Simulation summary

crystal & space group & case & functional & remark & result \\
\hline
calcium scandium zirconium oxide (CaSc2ZrO6) & R3 & - & DFT-r2SCAN & - & electron Fröhlich parameter αe 5.83; Fröhlich polaron coupling constant for holes 4.47; hole polaron stabilization energy 393 meV; mean polar LO phonon energy 82 meV \\
GaCdSbS & R3m & - & r2SCAN+rVV10 and r2SCAN & - & mean polar LO phonon energy 32 meV \\
double perovskite barium indium tantalate & - & T = 300 K & DFT-r2SCAN & - & median heat-carrier MFP 14 nm; median speed of heat-carrying phonons 2.9 km s⁻¹; median lifetime of heat-carrying phonons 6.0 ps \\
radium strontium phosphide (RaSr2P2) & P-3m1 & - & r2SCAN+rVV10 & - & energy above the convex hull 0.0 meV/atom; cohesive energy 3.76 eV/atom; density ρ 4.38 g/cm^3; formation energy with SOC -1.226 eV/atom \\
La3ZnAl3Ge2 & P-62m & - & DFT-r2SCAN & - & DOS(EF) 0.32 per eV per atom \\
Mg-Hf-Ir-Al compound MgHfIrAl & F-43m & - & PBEsol+D3(BJ)-ATM & - & formation energy from the elements -0.65 eV/atom \\
AlAg2AsS4 & P1 & - & DFT-r2SCAN & - & static εr 11.0 \\
Ge13Te52S35 glass (at.%) & - & - & DFT-r2SCAN & a learned potential made the glass & εs 19.070 \\
rubidium magnesium zinc fluoride (Rb2MgZn3F12) & R-3m & - & DFT-HSE06 & - & calculated band gap in one spin channel 8.01 eV \\
barium palladium hydride (BaPdH4) & Cmcm & - & DFT-r2SCAN & - & formation energy from the elements -0.42 eV/atom \\
calcium niobium oxide (Ca4Nb2O9) & P21/c & - & DFT-r2SCAN & - & bulk modulus B0 130 GPa \\
La5MnOs3O16 & P-1 & - & r2SCAN+U & - & elastic tensor component C11 231 GPa; elastic tensor component C12 112 GPa; elastic tensor component C13 121 GPa; elastic tensor component C22 234 GPa; elastic tensor component C23 118 GPa; elastic tensor component C33 200 GPa \\
zirconium tantalum nitride (ZrTaN3) & Pnma & - & DFT-r2SCAN & - & energy above the convex hull 54 meV/atom; cohesive energy 7.07 eV/atom; density ρ 9.72 g/cm^3; formation energy with SOC -1.465 eV/atom \\
lanthanum silver zinc germanide (LaAgZnGe2) & I-4m2 & - & DFT-r2SCAN & - & real permittivity ε′ at 633 nm 4.8; dielectric loss factor ε″ at 633 nm wavelength 17 \\
V-Mo-Ru compound V4Mo3Ru & P4/mmm & - & SevenNet-0 (machine-learned potential) & - & formation energy from the elements -0.24 eV/atom \\
Ba-Ag-Ga compound Ba2Ag6Ga3 & P-62m & - & DFT-r2SCAN & - & real permittivity ε′ at 633 nm -11; dielectric loss factor ε″ at 633 nm wavelength 20 \\
InAl2P3 & Cc & holes & HSE06 + spin-orbit coupling & - & maximum power factor per unit relaxation time (PF/τ) at room temperature 18 ×10¹⁰ W/(m K² s); maximum power factor per unit relaxation time (PF/τ) at 600 K 51 ×10¹⁰ W/(m K² s); maximum power factor per unit relaxation time (PF/τ) at 900 K 81 ×10¹⁰ W/(m K² s) \\
Fm-3m Ag(100) on P-43m Cu3NbS4(100), fit 4 & - & - & r2SCAN+rVV10 with HSE06 band edges & this method failed a lab check: a barrier's change between two metals on one substrate & n-type barrier height 0.621 eV; p-type barrier height 1.96 eV \\
sodium radium arsenide (Na3RaAs2) & Immm & - & r2SCAN+rVV10 & - & principal component of the electric field gradient at the radium site 28.2 ×10²¹ V/m²; ηQ(Ra) 0.45 \\
TaCo & Pm-3m & -1% biaxial strain in the (001) plane & DFT-PBEsol & not the ground state; doubtful & net magnetic moment μ 0.65 Bohr magnetons per atom \\
cadmium lead fluoride (CdPbF6) & R-3 & - & DFT-HSE06 & doubtful: it relaxed to a cell whose proportions differ from the given one's by over 8% & calculated band gap Eg 4.26 eV \\
TaRhCu & Pnma & (001) surface & DFT-r2SCAN & - & γ_surf 2.44 J/m2 \\
CdPb5Se3Te3 & P3m1 & -4.5% (11-20) biaxial strain, out-of-plane dimension fixed & DFT-PBEsol & doubtful: two programs disagree under PBEsol & strain energy per atom 50.66 meV/atom \\
film of Ir(111) on olivine-type BeAl2O4(100) & - & - & r2SCAN+rVV10 & - & separation between the metal and substrate slabs 2.10 Å \\